## La4ZrN4 (space group R-3m)
r2SCAN+rVV10 results
electrons per atom (filled shells, La 5d): 1.7
band centre from the Fermi level (filled shells, La 5d): -2.55 eV
electrons per atom (filled shells, La 4f): 0.2
band centre from the Fermi level (filled shells, La 4f): -2.47 eV
electrons per atom (filled shells, Zr 4d): 2.1
band centre from the Fermi level (filled shells, Zr 4d): -3.55 eV

## La2Rh4PdAs3 (space group P-4m2)
r²SCAN results
electrons per atom (filled shells, La 5d): 2.1
band centre from the Fermi level (filled shells, La 5d): -2.80 eV
electrons per atom (filled shells, La 4f): 0.2
band centre from the Fermi level (filled shells, La 4f): -1.87 eV
electrons per atom (filled shells, Rh 4d): 8.3
band centre from the Fermi level (filled shells, Rh 4d): -2.74 eV

## La2RuRh3P4 (space group P-4m2)
r²SCAN results
electrons per atom (filled shells, Rh 4d): 8.2
band centre from the Fermi level (filled shells, Rh 4d): -3.41 eV
electrons per atom (filled shells, P 3p): 3.5
band centre from the Fermi level (filled shells, P 3p): -4.57 eV

## CaAu7In2Si2 (space group C2/m)
r²SCAN results
electrons per atom (filled shells, Si 3p): 3.2
band centre from the Fermi level (filled shells, Si 3p): -4.53 eV

## TaV2O6 (space group Amm2)
r2SCAN+U results
electrons per atom (filled shells, Ta 5d): 2.3
band centre from the valence band top (filled shells, Ta 5d): -5.80 eV
electrons per atom (filled shells, V 3d): 3.0
band centre from the valence band top (filled shells, V 3d): -3.30 eV
electrons per atom (filled shells, O 2p): 4.9
band centre from the valence band top (filled shells, O 2p): -4.53 eV

## Mg3IrCu (space group Cmcm)
r²SCAN results
electrons per atom (filled shells, Ir 5d): 8.8
band centre from the Fermi level (filled shells, Ir 5d): -2.32 eV
electrons per atom (filled shells, Cu 3d): 9.8
band centre from the Fermi level (filled shells, Cu 3d): -3.14 eV

## Tc2O5 (technetium(V) oxide) (space group C2/c)
r²SCAN results
electrons per atom (filled shells, Tc 4d): 4.6
band centre from the Fermi level (filled shells, Tc 4d): -4.61 eV
electrons per atom (filled shells, O 2p): 4.7
band centre from the Fermi level (filled shells, O 2p): -4.86 eV

## K2NaInP2 (space group Ibam)
r2SCAN+rVV10 results
electrons per atom (filled shells, K 3p): 6.0
band centre from the valence band top (filled shells, K 3p): -14.45 eV
electrons per atom (filled shells, In 5s): 1.0
band centre from the valence band top (filled shells, In 5s): -5.61 eV
electrons per atom (filled shells, In 5p): 1.9
electrons per atom (filled shells, P 3p): 4.4

## H-phase Ti2CS
r²SCAN results
electrons per atom (filled shells, Ti 3d): 2.8
band centre from the Fermi level (filled shells, Ti 3d): -3.22 eV
electrons per atom (filled shells, C 2p): 3.4
band centre from the Fermi level (filled shells, C 2p): -3.68 eV
electrons per atom (filled shells, S 3p): 4.7
band centre from the Fermi level (filled shells, S 3p): -5.16 eV

## V2Co2Ir2ZnAl (space group P-4m2)
r²SCAN results
electrons per atom (filled shells, Zn 3d): 9.9
band centre from the Fermi level (filled shells, Zn 3d): -7.47 eV
electrons per atom (filled shells, Al 3p): 2.6
band centre from the Fermi level (filled shells, Al 3p): -4.22 eV

## YRh4O8 (space group R-3m)
r²SCAN results
electrons per atom (filled shells, Y 4d): 1.2
band centre from the Fermi level (filled shells, Y 4d): -4.80 eV
electrons per atom (filled shells, Rh 4d): 7.2
band centre from the Fermi level (filled shells, Rh 4d): -2.84 eV
electrons per atom (filled shells, O 2p): 4.8
band centre from the Fermi level (filled shells, O 2p): -4.62 eV

## Cs2CeAc2S6 (space group C2/m)
r2SCAN+rVV10 results
electrons per atom (filled shells, Cs 5p): 6.0
band centre from the valence band top (filled shells, Cs 5p): -7.44 eV
electrons per atom (filled shells, Ce 5d): 2.1
electrons per atom (filled shells, Ce 4f): 1.0
band centre from the valence band top (filled shells, Ce 4f): -0.43 eV
electrons per atom (filled shells, Ac 6d): 1.7

## YNi2Cu (space group R-3m)
r²SCAN results
electrons per atom (filled shells, Y 4d): 2.1
band centre from the Fermi level (filled shells, Y 4d): -2.48 eV
electrons per atom (filled shells, Ni 3d): 8.9
band centre from the Fermi level (filled shells, Ni 3d): -1.72 eV
electrons per atom (filled shells, Cu 3d): 9.7
band centre from the Fermi level (filled shells, Cu 3d): -3.18 eV

## Ba5GaAt5 (space group C2/m)
r2SCAN+rVV10 results
electrons per atom (filled shells, Ba 5p): 5.9
band centre from the Fermi level (filled shells, Ba 5p): -14.85 eV
electrons per atom (filled shells, Ga 4s): 1.6
band centre from the Fermi level (filled shells, Ga 4s): -4.99 eV
electrons per atom (filled shells, Ga 4p): 4.0
band centre from the Fermi level (filled shells, Ga 4p): -0.38 eV

## BiIn2Te3 (space group Immm)
r2SCAN+rVV10 results
electrons per atom (filled shells, In 5p): 1.5
electrons per atom (filled shells, Te 5s): 1.7
band centre from the Fermi level (filled shells, Te 5s): -11.52 eV
electrons per atom (filled shells, Te 5p): 4.3
band centre from the Fermi level (filled shells, Te 5p): -3.17 eV

## CsRb2TcBr8 (space group P2/m)
r2SCAN+rVV10 results
electrons per atom (filled shells, Cs 5p): 6.0
band centre from the Fermi level (filled shells, Cs 5p): -7.76 eV
electrons per atom (filled shells, Rb 4p): 6.0
band centre from the Fermi level (filled shells, Rb 4p): -10.12 eV
electrons per atom (filled shells, Tc 4d): 5.3
band centre from the Fermi level (filled shells, Tc 4d): -3.61 eV

## C6H7Br2NO (space group P21/c)
r2SCAN+rVV10 results
electrons per atom (filled shells, C 2p): 2.6
band centre from the valence band top (filled shells, C 2p): -4.55 eV
electrons per atom (filled shells, H 1s): 0.6
band centre from the valence band top (filled shells, H 1s): -5.08 eV
electrons per atom (filled shells, O 2p): 4.7
band centre from the valence band top (filled shells, O 2p): -3.64 eV

## CuCoRhF6 (space group Pc)
r2SCAN+U results
electrons per atom (filled shells, Cu 3d): 9.4
band centre from the Fermi level (filled shells, Cu 3d): -1.74 eV
electrons per atom (filled shells, Co 3d): 7.1
band centre from the Fermi level (filled shells, Co 3d): -4.31 eV
electrons per atom (filled shells, Rh 4d): 7.3
band centre from the Fermi level (filled shells, Rh 4d): -2.45 eV

## K3Bi5(PO4)6 (space group C2/c)
r²SCAN results
electrons per atom (filled shells, K 3p): 6.0
band centre from the valence band top (filled shells, K 3p): -11.59 eV
electrons per atom (filled shells, Bi 6s): 1.9
band centre from the valence band top (filled shells, Bi 6s): -7.83 eV
electrons per atom (filled shells, Bi 6p): 1.2
band centre from the valence band top (filled shells, Bi 6p): -4.38 eV

## Mg2Rh4InSn (space group P4/mmm)
r²SCAN results
electrons per atom (filled shells, Rh 4d): 8.7
band centre from the Fermi level (filled shells, Rh 4d): -2.37 eV
electrons per atom (filled shells, In 5s): 1.2
band centre from the Fermi level (filled shells, In 5s): -6.61 eV
electrons per atom (filled shells, In 5p): 2.4
band centre from the Fermi level (filled shells, In 5p): -3.49 eV

## KNiAu3(CN)6 (space group P312)
r²SCAN results
electrons per atom (filled shells, K 3p): 6.0
band centre from the valence band top (filled shells, K 3p): -12.64 eV
electrons per atom (filled shells, Ni 3d): 8.2
band centre from the valence band top (filled shells, Ni 3d): -2.01 eV
electrons per atom (filled shells, Au 5d): 9.5
band centre from the valence band top (filled shells, Au 5d): -2.80 eV

## Ta3GaC (space group Cmcm)
r²SCAN results
electrons per atom (filled shells, C 2p): 3.3
band centre from the Fermi level (filled shells, C 2p): -4.86 eV

## C4H14O8P2Zn (space group C2/c)
r2SCAN+rVV10 results
electrons per atom (filled shells, P 3p): 1.3
band centre from the valence band top (filled shells, P 3p): -4.95 eV
electrons per atom (filled shells, O 2p): 5.1
band centre from the valence band top (filled shells, O 2p): -2.88 eV

## Mg6AuGa2 (space group Immm)
r²SCAN results
electrons per atom (filled shells, Au 5d): 9.8
band centre from the Fermi level (filled shells, Au 5d): -5.15 eV
electrons per atom (filled shells, Ga 4s): 1.7
band centre from the Fermi level (filled shells, Ga 4s): -6.31 eV
electrons per atom (filled shells, Ga 4p): 3.8
band centre from the Fermi level (filled shells, Ga 4p): -1.87 eV